tetragonal SnZn₁₀Mg₉Te₂₀ (I4̄), Hᵢ by r2SCAN, against HSE06's band edges => defect's acceptor level, above the valence-band top 0.66 eV, defect's deepest level, from the nearer band edge 0.66 eV, formation energy of interstitial H⁺ at the valence-band top 1.17 eV
orthorhombic Ca₃SiO (Pnma), Pᵢ by a hydrogen-like model (on r2SCAN's band mass) (remark: a hydrogen-like estimate) => defect's acceptor level, above the valence-band top 0.00 eV, defect's deepest level, from the nearer band edge 0.00 eV